When pyrite-type GeN2 (Pa-3) is calculated with HSE06, the unit cell volume (12 atoms) is 101.0 Å³ and the volume per atom is 8.418 Å³.
When rhombohedral CdO6Sn2Zn (R3) is calculated with PBE, the cell volume (hexagonal axes, 30 atoms) is 382.1 Å³ and the volume per atom is 12.74 Å³.
When orthorhombic KLaO6Zr2 (Imm2) is calculated with MACE-MPA-0+D3(BJ) (machine-learned potential), the unit cell volume (20 atoms) is 281.6 Å³ and the volume per atom is 14.08 Å³.
We ran CAM-B3LYP+SOC on tetragonal Ag2KPS4 (I-42m) and found that its conventional cell volume is 380.8 Å³ and its number of atoms in the cell is 16.
When monoclinic Al2As4In4PSb (Cm) is calculated with r2SCAN, the unit cell volume (Z = 2) is 648.5 Å³.
We ran r2SCAN on Pd3Al (Pm-3m) and found that its volume of the conventional unit cell is 58.04 Å³ and its number of formula units Z is 1.
We ran r2SCAN on monoclinic Ca3Cu2Ru (P21/m) and found that its cell volume (Z = 12) is 1817 Å³ and its volume per atom is 25.23 Å³.
When tetragonal S4VZn2 (I-4) is calculated with PBEsol, the unit-cell volume is 282.9 Å³ and the number of formula units Z is 2.
When Cu2HgSiTe4 (Aem2) is calculated with PBEsol, the cell volume V is 877.9 Å³, the number of formula units Z is 4 and the volume per atom is 27.43 Å³.
We ran MACE-MPA-0 (machine-learned potential) on cubic Cr3NPt (Pm-3m) (remark: not the ground state) and found that its unit cell volume (5 atoms) is 56.08 Å³.
We ran PBEsol on rhombohedral Ca3F18GeSn2 (R32) and found that its unit cell volume (hexagonal axes) is 1061 Å³ and its number of atoms in the cell is 72.
When BiCuO2 (C2/c) is calculated with r2SCAN+rVV10, the cell volume (Z = 4) is 272.6 Å³.
When monoclinic La2O7Ti2 is calculated with r2SCAN+U, the cell volume V (Z = 4) is 561.0 Å³.
We ran PBEsol on rhombohedral Al7As2PSb4 (R3m) and found that its volume of the unit cell (hexagonal axes) is 1097 Å³ and its number of formula units Z is 3.
We ran PET-OMat-S (machine-learned potential) on trigonal AlCoNi (P3m1) and found that its unit cell volume (Z = 2) is 72.77 Å³ and its volume per atom is 12.13 Å³.
When hexagonal O3ScV (P63mc) is calculated with r2SCAN+U+rVV10, the volume of the unit cell (10 atoms) is 112.3 Å³.
We ran PET-OMAD-S (machine-learned potential) on rhombohedral Al2AsP (R3m) and found that its unit cell volume (hexagonal axes, 24 atoms) is 519.3 Å³.
When rhombohedral Lu2NS (R3m) is calculated with AM05, the unit cell volume (hexagonal axes, Z = 3) is 191.6 Å³ and the volume per atom is 15.97 Å³.
We ran r2SCAN on orthorhombic Co6FeNi (Cmmm) and found that its unit cell volume (Z = 2) is 174.6 Å³.
We ran PBEsol on monoclinic Lu3Sb2Te2Y (Cm) and found that its conventional cell volume is 434.9 Å³ and its number of formula units Z is 2.
When Cd4HgSSe4 (R3m) is calculated with SOGGA, the unit cell volume (hexagonal axes, 30 atoms) is 821.1 Å³ and the volume per atom is 27.37 Å³.
When YVSi (P4/nmm) is calculated with r2SCAN, the unit-cell volume (Z = 2) is 114.1 Å³ and the volume per atom is 19.01 Å³.
We ran r2SCAN on monoclinic AgAu3Ga (P21/m) and found that its volume of the unit cell (Z = 2) is 174.6 Å³.
When Sc3PdGa2 (P4/mmm) is calculated with OFR2, the conventional cell volume (6 atoms) is 108.3 Å³ and the volume per atom is 18.05 Å³.